ordered Zn0.5Cd0.5Te (P-4m2) by PBE0 (remark: doubtful: it includes the strain energy of another functional's geometry) => energy of mixing from CdTe and ZnTe in the F-43m structure 9.985 meV/atom